First-principles data

RuZr5N5 (C2/m) (+3% uniaxial strain along [100]) was studied in GGA-PBEsol, where its density of states within about 0.4 eV of the Fermi level equals 0.543 states/eV per atom and its uniaxial stress, positive in tension equals 6.317 GPa. Within r2SCAN+SOC, orthorhombic AuTe2Cl (Cmcm) (remark: The undoped crystal's own electrons and holes change the coefficient by 10 μV/K or more up to 10²⁰ per cm³ at 300 K, up to 10²⁰ at 600 K and up to 10²⁰ at 900 K, and the second set's often at heavier doping and lower temperature too. Those values, of which some even have their sign reversed, hang on the overlap, and on giving electrons and holes the same relaxation time. r2SCAN can close a real gap. HSE06 gives these bands no gap) is found to have a undoped conductivity over relaxation time (a, 300 K) of 54 ×10¹⁸ per Ω m s, a undoped conductivity over relaxation time (a, 600 K) of 58 ×10¹⁸ per Ω m s, a undoped conductivity over relaxation time (a, 900 K) of 65 ×10¹⁸ per Ω m s, a undoped conductivity over relaxation time (b, 300 K) of 0.88 ×10¹⁸ per Ω m s, a undoped conductivity over relaxation time (b, 600 K) of 1.1 ×10¹⁸ per Ω m s and a undoped conductivity over relaxation time (b, 900 K) of 1.3 ×10¹⁸ per Ω m s.